hawleyite (CdS), +2.4% (001) biaxial strain, out-of-plane dimension fixed by PBEsol (remark: doubtful) -> total energy per atom referenced to zero strain 9.839 meV atom⁻¹
B1 Ga1 P1 Sb1 (#156), +1.5% (0001) biaxial strain by r2SCAN -> total energy per atom referenced to zero strain 6.168 meV atom⁻¹, average in-plane stress (tensile positive) 3.373 GPa
rubidium platinum palladium fluoride (Rb4PtPdF12) (#166), -1.6% (0001) biaxial strain by PET-OMat-S (machine-learned potential) -> total energy per atom referenced to zero strain 0.822 meV atom⁻¹, average in-plane stress (tensile positive) -0.454 GPa
rock-salt TiC, [110]–[001] shear strain: +2.25% by MEAM (force field) -> total energy per atom referenced to zero strain 2.200 meV atom⁻¹, shear stress σs 2.894 GPa
CuAu-ordered GaP0.5As0.5, -2% (001) biaxial strain by r2SCAN -> total energy per atom referenced to zero strain 7.775 meV atom⁻¹, average in-plane stress (tensile positive) -2.939 GPa
O4 Si1 Ti1 (#5), +1% (001) biaxial strain by rigid-ion Morse (force field) -> total energy per atom referenced to zero strain 2.427 meV atom⁻¹, average in-plane stress (tensile positive) 1.939 GPa
ordered Sn0.25Si0.75 (#42), +0.75% (010) biaxial strain by GFN1-xTB (tight binding) -> total energy per atom referenced to zero strain 0.959 meV atom⁻¹, average in-plane stress (tensile positive) 0.805 GPa
NaCl-type SrSe, [001]–[110] shear strain: +2.25% by LDA -> total energy per atom referenced to zero strain 1.000 meV atom⁻¹, shear stress σs 0.496 GPa
GeSiC2 (P-6m2), +2.25% shear strain between [11-20] and [0001] by PBE+D3 -> total energy per atom referenced to zero strain 0.127 meV atom⁻¹, shear stress σs 0.115 GPa
2H-ZnSe, ε = +1% along [0001], all other strain components zero by Stillinger-Weber (force field) -> total energy per atom referenced to zero strain 0.740 meV atom⁻¹, axial stress under uniaxial loading (tensile positive) 1.050 GPa
Mn1 N2 O6 (#205), +1% strain applied along the [111] axis by PET-OMat-S (machine-learned potential) -> total energy per atom referenced to zero strain 0.192 meV atom⁻¹, axial stress under uniaxial loading (tensile positive) 0.460 GPa
HfSiC2 (R3m), -1.2% biaxial strain in the (0001) plane by r2SCAN -> total energy per atom referenced to zero strain 4.250 meV atom⁻¹, average in-plane stress (tensile positive) -4.383 GPa
cubic HgTe (#216), ε = +2.4% along [001], all other strain components zero by Stillinger-Weber (force field) -> total energy per atom referenced to zero strain 3.367 meV atom⁻¹, axial stress under uniaxial loading (tensile positive) 1.317 GPa
aluminum arsenide (AlAs), +4.5% strain applied along the [001] axis by LAK -> total energy per atom referenced to zero strain 13.32 meV atom⁻¹, axial stress under uniaxial loading (tensile positive) 4.188 GPa
face-centered cubic La, +1% (001) biaxial strain by CHGNet 0.3.0 (machine-learned potential) -> total energy per atom referenced to zero strain -0.339 meV atom⁻¹, average in-plane stress (tensile positive) -0.159 GPa
strontium magnesium nitride (SrMg2N2) (#164), -1.6% strain applied along the [11-20] axis by PET-MAD-S 1.6 (machine-learned potential) -> total energy per atom referenced to zero strain 2.017 meV atom⁻¹, axial stress under uniaxial loading (tensile positive) -2.795 GPa
alpha-Ga2O3 (#167), +0.8% (0001) biaxial strain by GFN1-xTB (tight binding) -> total energy per atom referenced to zero strain 1.204 meV atom⁻¹, average in-plane stress (tensile positive) 2.293 GPa
Pt, [110]–[001] shear strain: +3.6% by MEAM (force field) -> total energy per atom referenced to zero strain 4.731 meV atom⁻¹, shear stress σs 2.804 GPa
ordered Mg0.5Hg0.5Se (#160), +1% (10-10) biaxial strain by PBEsol -> total energy per atom referenced to zero strain 1.060 meV atom⁻¹, average in-plane stress (tensile positive) 0.602 GPa
Nb, +1.5% (001) biaxial strain, out-of-plane dimension fixed by GFN1-xTB (tight binding) -> total energy per atom referenced to zero strain 6.648 meV atom⁻¹, average in-plane stress (tensile positive) 2.993 GPa
ordered W0.5Mo0.5S2, two-dimensional (2D) nanosheet, εyy = +3%, other strain components zero, y in-plane and ⊥ shortest lattice vector by Stillinger-Weber (force field) -> total energy per atom referenced to zero strain 8.788 meV atom⁻¹, uniaxial stress (tension positive) 3.248 N/m
ordered Ge0.5Si0.5O2 (#150), -1% strain applied along the [0001] axis by rigid-ion Morse (force field) -> total energy per atom referenced to zero strain 0.974 meV atom⁻¹, axial stress under uniaxial loading (tensile positive) -1.722 GPa
Cd2SSe (P-4m2), -0.8% biaxial strain in the (001) plane by Stillinger-Weber (force field) -> total energy per atom referenced to zero strain 1.120 meV atom⁻¹, average in-plane stress (tensile positive) -0.864 GPa
Hf3Nb3Al2C4 (P-3m1), +1.5% uniaxial strain along [0001], other dimensions held by PET-MAD-S 1.6 (machine-learned potential) -> total energy per atom referenced to zero strain 2.116 meV atom⁻¹, axial stress under uniaxial loading (tensile positive) 3.280 GPa